First-principles data

Task: estimate the r2SCAN result for Ba6HfO8 in Fm-3m (at 300 K).
Answer: frequency below which heat is carried (50%) 52 cm-1 and frequency below which heat is carried (90%) 258 cm-1

Task: estimate the r2SCAN+rVV10 with HSE06 band edges result for the point defect Nb_Zr in Hf3ZrS8 in R-3m (in the growth that favours it most) (remark: further charges may be stable).
Answer: formation energy with Fermi level in mid gap 0.48 eV

Q: What does r2SCAN+U give for double perovskite Sm2CoMnO6?
A: The elastic constant (C46) is 1.0 GPa.

Task: estimate the r2SCAN+rVV10 result for sulvanite-type Cu3TaTe4.
Answer: highest phonon frequency 228 cm-1, highest longitudinal phonon frequency at gamma 228 cm-1, mean phonon frequency 132 cm-1, Debye temperature of the mean phonon frequency 253 K, widest phonon gap 28 cm-1 and zero point energy 24.5 meV/atom

Task: estimate the r2SCAN result for La2Au3Zn6 in P-62m.
Answer: mean Bader basin volume (La) 22.1 Å³, mean Bader basin volume (Au) 26.2 Å³ and mean Bader basin volume (Zn) 16.3 Å³

Q: What does MACE-MPA-0 (machine-learned potential) give for Ni3Zn in Pm-3m?
A: The lowest optical phonon at the zone centre (negative if imaginary) is 156.5 cm⁻¹.

Task: estimate the MACE-MPA-0 (machine-learned potential) result for TiRuAgPt in Pmmm.
Answer: bulk modulus 189 GPa

Task: estimate the r2SCAN+rVV10 shifted to the HSE06 gap result for (C10H10N2)(C4O4) in P-1.
Answer: refractive index at 589 nm (at 29° from a) 1.52, refractive index at 589 nm (at 23° from c) 1.95 and refractive index at 589 nm (at 46° from b) 2.15